ScIrO4 (P2_1/c, No. 14) by r2SCAN meta-GGA -> rms displacement of Sc along the a axis at 298 K 0.073 angstrom, r.m.s. amplitude of vibration of scandium parallel to the b axis at 298 K 0.069 angstrom, Sc c-axis RMS displacement at 298 K 0.071 angstrom, rms displacement of Ir along the a axis at 298 K 0.054 angstrom, r.m.s. amplitude of vibration of iridium parallel to the b axis at 298 K 0.051 angstrom, Ir c-axis RMS displacement at 298 K 0.049 angstrom
MnSnS3 (Pnma, No. 62) by r2SCAN+rVV10 -> rms displacement of Mn along the a axis at 298 K 0.129 angstrom, r.m.s. amplitude of vibration of manganese parallel to the b axis at 298 K 0.086 angstrom, Mn c-axis RMS displacement at 298 K 0.096 angstrom, rms displacement of Sn along the a axis at 298 K 0.164 angstrom, r.m.s. amplitude of vibration of tin parallel to the b axis at 298 K 0.125 angstrom, Sn c-axis RMS displacement at 298 K 0.184 angstrom
MnFeB2 (Amm2, No. 38) by r2SCAN meta-GGA -> rms displacement of B along the a axis at 298 K 0.058 angstrom, r.m.s. amplitude of vibration of boron parallel to the b axis at 298 K 0.065 angstrom, B c-axis RMS displacement at 298 K 0.064 angstrom
BaCd2P2 (P-3m1, No. 164) by r2SCAN+rVV10 -> Ba c-axis RMS displacement at 298 K 0.096 angstrom, root-mean-square displacement of barium perpendicular to the c axis at 298 K 0.092 angstrom, Cd c-axis RMS displacement at 298 K 0.104 angstrom, root-mean-square displacement of cadmium perpendicular to the c axis at 298 K 0.104 angstrom, P c-axis RMS displacement at 298 K 0.094 angstrom, root-mean-square displacement of phosphorus perpendicular to the c axis at 298 K 0.088 angstrom
CaCo2F6 (P-31m, No. 162) by r2SCAN+U -> Ca c-axis RMS displacement at 298 K 0.084 angstrom, root-mean-square displacement of calcium perpendicular to the c axis at 298 K 0.092 angstrom, Co c-axis RMS displacement at 298 K 0.105 angstrom, root-mean-square displacement of cobalt perpendicular to the c axis at 298 K 0.082 angstrom, F c-axis RMS displacement at 298 K 0.123 angstrom, root-mean-square displacement of fluorine perpendicular to the c axis at 298 K 0.110 angstrom
Dy2HfS5 (Pnma, No. 62) by r2SCAN meta-GGA -> rms displacement of S along the a axis at 298 K 0.082 angstrom, r.m.s. amplitude of vibration of sulfur parallel to the b axis at 298 K 0.079 angstrom, S c-axis RMS displacement at 298 K 0.077 angstrom
Ni3Ti-type TiPt3 by r2SCAN meta-GGA -> Ti c-axis RMS displacement at 298 K 0.070 angstrom, root-mean-square displacement of titanium perpendicular to the c axis at 298 K 0.069 angstrom, Pt c-axis RMS displacement at 298 K 0.064 angstrom, root-mean-square displacement of platinum perpendicular to the c axis at 298 K 0.063 angstrom
MgCdTeSe (Cc, No. 9) by r2SCAN+rVV10 -> rms displacement of Mg along the a axis at 298 K 0.135 angstrom, r.m.s. amplitude of vibration of magnesium parallel to the b axis at 298 K 0.139 angstrom, Mg c-axis RMS displacement at 298 K 0.132 angstrom, rms displacement of Cd along the a axis at 298 K 0.145 angstrom, r.m.s. amplitude of vibration of cadmium parallel to the b axis at 298 K 0.149 angstrom, Cd c-axis RMS displacement at 298 K 0.146 angstrom
Li2MoO3(TeO3) (P2_1/c, No. 14) by r2SCAN meta-GGA -> rms displacement of Li along the a axis at 298 K 0.119 angstrom, r.m.s. amplitude of vibration of lithium parallel to the b axis at 298 K 0.131 angstrom, Li c-axis RMS displacement at 298 K 0.124 angstrom, rms displacement of Mo along the a axis at 298 K 0.075 angstrom, r.m.s. amplitude of vibration of molybdenum parallel to the b axis at 298 K 0.082 angstrom, Mo c-axis RMS displacement at 298 K 0.083 angstrom
Y2Cu(SO4)2(TeO3)2 (P-1) by r2SCAN meta-GGA -> rms displacement of O along the a axis at 298 K 0.105 angstrom, r.m.s. amplitude of vibration of oxygen parallel to the b axis at 298 K 0.105 angstrom, O c-axis RMS displacement at 298 K 0.105 angstrom
Cu2MnSnTe4 (I-42m) by r2SCAN+rVV10 -> Cu c-axis RMS displacement at 298 K 0.145 angstrom, root-mean-square displacement of copper perpendicular to the c axis at 298 K 0.137 angstrom, Mn c-axis RMS displacement at 298 K 0.129 angstrom, root-mean-square displacement of manganese perpendicular to the c axis at 298 K 0.129 angstrom, Sn c-axis RMS displacement at 298 K 0.109 angstrom, root-mean-square displacement of tin perpendicular to the c axis at 298 K 0.116 angstrom
chalcopyrite cadmium silicon phosphide by r2SCAN meta-GGA -> Cd c-axis RMS displacement at 298 K 0.114 angstrom, root-mean-square displacement of cadmium perpendicular to the c axis at 298 K 0.105 angstrom, Si c-axis RMS displacement at 298 K 0.081 angstrom, root-mean-square displacement of silicon perpendicular to the c axis at 298 K 0.081 angstrom, P c-axis RMS displacement at 298 K 0.090 angstrom, root-mean-square displacement of phosphorus perpendicular to the c axis at 298 K 0.084 angstrom
Li2B2O4(OH)4 (P2_1/c, No. 14) by r2SCAN+rVV10 -> rms displacement of B along the a axis at 298 K 0.085 angstrom, r.m.s. amplitude of vibration of boron parallel to the b axis at 298 K 0.089 angstrom, B c-axis RMS displacement at 298 K 0.097 angstrom, rms displacement of O along the a axis at 298 K 0.096 angstrom, r.m.s. amplitude of vibration of oxygen parallel to the b axis at 298 K 0.100 angstrom, O c-axis RMS displacement at 298 K 0.108 angstrom
Sr2GaSiP (P21/m) by r2SCAN+rVV10 -> rms displacement of Si along the a axis at 298 K 0.111 angstrom, r.m.s. amplitude of vibration of silicon parallel to the b axis at 298 K 0.092 angstrom, Si c-axis RMS displacement at 298 K 0.123 angstrom, rms displacement of P along the a axis at 298 K 0.101 angstrom, r.m.s. amplitude of vibration of phosphorus parallel to the b axis at 298 K 0.101 angstrom, P c-axis RMS displacement at 298 K 0.107 angstrom
K3PuO4(OH)2·2H2O (P2_1/c, No. 14) by r2SCAN meta-GGA -> rms displacement of O along the a axis at 298 K 0.133 angstrom, r.m.s. amplitude of vibration of oxygen parallel to the b axis at 298 K 0.142 angstrom, O c-axis RMS displacement at 298 K 0.129 angstrom, rms displacement of H along the a axis at 298 K 0.170 angstrom, r.m.s. amplitude of vibration of hydrogen parallel to the b axis at 298 K 0.173 angstrom, H c-axis RMS displacement at 298 K 0.176 angstrom
LaPtSbO6 (P312, No. 149) by r2SCAN meta-GGA -> La c-axis RMS displacement at 298 K 0.066 angstrom, root-mean-square displacement of lanthanum perpendicular to the c axis at 298 K 0.081 angstrom, Pt c-axis RMS displacement at 298 K 0.068 angstrom, root-mean-square displacement of platinum perpendicular to the c axis at 298 K 0.055 angstrom, Sb c-axis RMS displacement at 298 K 0.070 angstrom, root-mean-square displacement of antimony perpendicular to the c axis at 298 K 0.058 angstrom
Y2CoGa8 (P4/mmm) by r2SCAN meta-GGA -> Y c-axis RMS displacement at 298 K 0.070 angstrom, root-mean-square displacement of yttrium perpendicular to the c axis at 298 K 0.069 angstrom, Co c-axis RMS displacement at 298 K 0.076 angstrom, root-mean-square displacement of cobalt perpendicular to the c axis at 298 K 0.070 angstrom, Ga c-axis RMS displacement at 298 K 0.098 angstrom, root-mean-square displacement of gallium perpendicular to the c axis at 298 K 0.103 angstrom
Ca2Ga2Se2S3 (P-3m1, No. 164) by r2SCAN+rVV10 -> Ca c-axis RMS displacement at 298 K 0.104 angstrom, root-mean-square displacement of calcium perpendicular to the c axis at 298 K 0.096 angstrom, Ga c-axis RMS displacement at 298 K 0.104 angstrom, root-mean-square displacement of gallium perpendicular to the c axis at 298 K 0.103 angstrom, Se c-axis RMS displacement at 298 K 0.106 angstrom, root-mean-square displacement of selenium perpendicular to the c axis at 298 K 0.097 angstrom
Na5AmO6 (C2/m) by r2SCAN meta-GGA -> rms displacement of O along the a axis at 298 K 0.090 angstrom, r.m.s. amplitude of vibration of oxygen parallel to the b axis at 298 K 0.088 angstrom, O c-axis RMS displacement at 298 K 0.092 angstrom
Ba2Zn2Bi2O (P6_3/mmc, No. 194) by r2SCAN+rVV10 -> Ba c-axis RMS displacement at 298 K 0.109 angstrom, root-mean-square displacement of barium perpendicular to the c axis at 298 K 0.105 angstrom, Zn c-axis RMS displacement at 298 K 0.099 angstrom, root-mean-square displacement of zinc perpendicular to the c axis at 298 K 0.110 angstrom, Bi c-axis RMS displacement at 298 K 0.102 angstrom, root-mean-square displacement of bismuth perpendicular to the c axis at 298 K 0.096 angstrom
Ba4Te3S (Pmmm, No. 47) by r2SCAN+rVV10 -> rms displacement of S along the a axis at 298 K 0.115 angstrom, r.m.s. amplitude of vibration of sulfur parallel to the b axis at 298 K 0.147 angstrom, S c-axis RMS displacement at 298 K 0.118 angstrom
Zn3Ti2O7 (Cmc2_1, No. 36) by r2SCAN meta-GGA -> rms displacement of Zn along the a axis at 298 K 0.089 angstrom, r.m.s. amplitude of vibration of zinc parallel to the b axis at 298 K 0.086 angstrom, Zn c-axis RMS displacement at 298 K 0.091 angstrom, rms displacement of Ti along the a axis at 298 K 0.074 angstrom, r.m.s. amplitude of vibration of titanium parallel to the b axis at 298 K 0.073 angstrom, Ti c-axis RMS displacement at 298 K 0.069 angstrom
Nb6Zn7 (R-3m, No. 166) by r2SCAN meta-GGA -> Nb c-axis RMS displacement at 298 K 0.061 angstrom, root-mean-square displacement of niobium perpendicular to the c axis at 298 K 0.063 angstrom, Zn c-axis RMS displacement at 298 K 0.074 angstrom, root-mean-square displacement of zinc perpendicular to the c axis at 298 K 0.069 angstrom
Ba5Se4S (Immm, No. 71) by r2SCAN+rVV10 -> rms displacement of S along the a axis at 298 K 0.108 angstrom, r.m.s. amplitude of vibration of sulfur parallel to the b axis at 298 K 0.116 angstrom, S c-axis RMS displacement at 298 K 0.109 angstrom